Computed values

HSE06 hybrid DFT predicts that Fr2Ag3I2Br3 (C2/m) has a unit cell volume of 781.8 Å³ and a number of atoms in the cell of 20.